Within PBEsol, Cr$_8$Al$_3$B (P422) is found to have a cell volume of 141.1 Å³ and a number of formula units Z of 1.